First-principles data

tetragonal Mn2Au(001)/triclinic HfZrO4(001) [baddeleyite (001)] junction | r2SCAN+rVV10 (remark: this method failed a lab check: work of separation) | separation work: 1.46 J/m²